{"formula": "RbBa2TaO5", "sg": "Immm", "xc": "HSE06", "unit cell volume (18 atoms) [Å³]": 319.5, "volume per atom [Å³]": 17.75}
{"formula": "MoIr", "sg": "P6̄m2, No. 187", "xc": "PET-MAD-S 1.6 (machine-learned potential)", "unit cell volume (Z = 1) [Å³]": 29.69}
{"formula": "W3Ni", "sg": "Pm-3m", "xc": "PET-OMAD-S (machine-learned potential)", "unit cell volume (4 atoms) [Å³]": 57.66}
{"formula": "K₂BaCu(NO₂)₆", "sg": "Fmmm, No. 69", "xc": "r²SCAN", "unit cell volume [Å³]": 1269, "number of formula units Z": 4}